- Ga4NAs2P (space group P3m1): r2SCAN lowest optical phonon at the zone centre (negative if imaginary) 52.18 cm⁻¹